| Formula | Space group | Method | Remark | Result |
|---|---|---|---|---|
| Cd3Ga8 | Immm, No. 71 | PBEsol | doubtful: it relaxed to a cell whose proportions differ from the given one's by over 8% | unit cell volume (Z = 2) 436.5 Å³ |
| rock-salt barium sulfide | Fm-3m, No. 225 | AM05 | - | unit cell volume (8 atoms) 259.1 Å³ |
| NiAgIr2 | P4mm | r2SCAN | - | unit cell volume 56.34 Å³; number of atoms in the cell 4 |
| NaSbSSe | R3m, No. 160 | PET-OMat-S (machine-learned potential) | - | unit cell volume (hexagonal axes) 298.7 Å³; number of atoms in the cell 12 |